Computed values

We ran r2SCAN meta-GGA on Fe3Pt [Pm-3n] (remark: metallic, and in good metals electrons carry most of the heat) and found that its Pugh's ductility index (B/G) is 2.16, its longitudinal sound velocity vL is 5.22 km s⁻¹, its shear sound velocity is 2.79 km s⁻¹, its average sound velocity is 3.12 km s⁻¹, its Debye temperature θD is 393 K and its κ_min is 1.1 W m⁻¹ K⁻¹.
We ran r2SCAN meta-GGA on La4Ni3Ga [Pmm2] (remark: metallic, and in good metals electrons carry most of the heat) and found that its Pugh's ductility index (B/G) is 4.73, its longitudinal sound velocity vL is 3.01 km s⁻¹, its shear sound velocity is 1.22 km s⁻¹, its average sound velocity is 1.39 km s⁻¹, its Debye temperature θD is 143 K and its κ_min is 0.36 W m⁻¹ K⁻¹.
We ran r2SCAN meta-GGA on Ba2Cu(PO4)2 [#12] and found that its Pugh's ductility index (B/G) is 2.50, its longitudinal sound velocity vL is 4.96 km s⁻¹, its shear sound velocity is 2.53 km s⁻¹, its average sound velocity is 2.84 km s⁻¹, its Debye temperature θD is 335 K and its κ_min is 0.88 W m⁻¹ K⁻¹.
We ran r2SCAN meta-GGA on SrZnIn4 [#63] (remark: metallic, and in good metals electrons carry most of the heat) and found that its Pugh's ductility index (B/G) is 2.96, its longitudinal sound velocity vL is 3.10 km s⁻¹, its shear sound velocity is 1.49 km s⁻¹, its average sound velocity is 1.68 km s⁻¹, its Debye temperature θD is 169 K and its κ_min is 0.39 W m⁻¹ K⁻¹.
When SrHf(BO3)2 [#148] is calculated with r2SCAN meta-GGA, the Pugh's ductility index (B/G) is 2.22, the longitudinal sound velocity vL is 5.85 km s⁻¹, the shear sound velocity is 3.11 km s⁻¹, the average sound velocity is 3.47 km s⁻¹, the Debye temperature θD is 450 K and the κ_min is 1.3 W m⁻¹ K⁻¹.
When Sc2ZrRh3Si3 [Amm2] is calculated with r2SCAN meta-GGA (remark: metallic, and in good metals electrons carry most of the heat), the Pugh's ductility index (B/G) is 1.94, the longitudinal sound velocity vL is 6.61 km s⁻¹, the shear sound velocity is 3.65 km s⁻¹, the average sound velocity is 4.07 km s⁻¹, the Debye temperature θD is 483 K and the κ_min is 1.2 W m⁻¹ K⁻¹.
When CaMg2Au2Ga2 [#166] is calculated with r2SCAN meta-GGA (remark: metallic, and in good metals electrons carry most of the heat), the Pugh's ductility index (B/G) is 1.83, the longitudinal sound velocity vL is 3.95 km s⁻¹, the shear sound velocity is 2.22 km s⁻¹, the average sound velocity is 2.47 km s⁻¹, the Debye temperature θD is 269 K and the κ_min is 0.62 W m⁻¹ K⁻¹.
When C8H13NO3S [#4] is calculated with r2SCAN+rVV10, the Pugh's ductility index (B/G) is 1.69, the longitudinal sound velocity vL is 3.96 km s⁻¹, the shear sound velocity is 2.28 km s⁻¹, the average sound velocity is 2.53 km s⁻¹, the Debye temperature θD is 373 K and the κ_min is 1.2 W m⁻¹ K⁻¹.